DFT results

Cu3 S4 Sb1 (Pmn21)
functional: r²SCAN
conventional cell volume: 309.6 Å³
number of atoms in the cell: 16
volume per atom: 19.35 Å³